First-principles data

Task: estimate the SCAN result for Hg4S3Te (P-4m2, tetragonal).
Answer: calculated E_g 0.00 eV